Task: estimate the r2SCAN meta-GGA result for tetragonal Li1 Si2 Y2 (P4/mbm, tetragonal).
Answer: unit cell volume (Z = 2) 215.4 Å³

Q: What does GGA-PBE give for rhombohedral La3 O6 Y1 (R-3, rhombohedral)?
A: The cell volume V (hexagonal axes, Z = 6) is 1059 Å³.

Task: estimate the PBE+D3 result for defect chalcopyrite CdIn2Te4 (I-4, tetragonal).
Answer: conventional cell volume 485.5 Å³, number of formula units Z 2 and volume per atom 34.68 Å³

Task: estimate the DFT-LDA result for L12 Pt3Zn (Pm-3m, cubic).
Answer: volume of the conventional unit cell (Z = 1) 56.86 Å³ and volume per atom 14.21 Å³